* cubic Er3Ni6Al2 (Im-3m): DFT-r2SCAN unscreened plasma energy of free electrons 2.38 eV, lowest plasmon 14.11 eV, plasmonic quality −ε1/ε2 at 633 nm 0.32, sunlight absorbed by an opaque piece 39 %, daylight through a 10 nm film 21 %, mean interband ε2 from 800 to 2500 nm 45
* monoclinic GeSeS (P21/c), substitutional Cr impurity at the Ge site (CrGe), optimal growth conditions for forming the defect: r2SCAN+rVV10 with HSE06 band edges formation energy with Fermi level at valence band top (charge +2) 1.77 eV, formation energy with Fermi level at valence band top (charge +1) 1.19 eV, formation energy with Fermi level at valence band top (charge 0) 1.50 eV, formation energy with Fermi level at valence band top (charge -1) 3.01 eV, formation energy with Fermi level at valence band top (charge -2) 5.84 eV
* trigonal InGa3Te2S2 (P3m1), P = 1.5 GPa: PBE0-1/3 computed smallest direct gap 1.853 eV
* cubic TiTcIrSn (F-43m): DFT-r2SCAN electron density of states mass 1.6 m_e, effective density of conduction states at 300 K 5.1e+19 per cm³, distance to the next conduction band 0.13 eV, hole mass 0.22 m_e, hole density of states mass 0.50 m_e, effective density of valence states at 300 K 8.9e+18 per cm³
* Y5SiP3 (R3m): DFT-HSE06 net moment 0.0 μB per atom
* orthorhombic Ag4Al3 (Immm): DFT-r2SCAN shear modulus 37.9 GPa, Young's modulus 102 GPa, Poisson ratio 0.34, density 7.44 g/cm³, hydrostatic bulk modulus 106 GPa, universal anisotropy index 1.2
* Pt3Sb2S2 (I213): DFT-r2SCAN states at the Fermi level per eV per atom of its element (Pt 5d) 0.14, states at the Fermi level per eV per atom of its element (Sb 5s) 0.053, states at the Fermi level per eV per atom of its element (Sb 5p) 0.28, states at the Fermi level per eV per atom of its element (S 3p) 0.081
* V6IrSi (Pm-3): DFT-r2SCAN density 8.31 g/cm³, energy above competing phases 19 meV/atom, cohesive energy 5.49 eV/atom, states at Fermi level 1.04 per eV per atom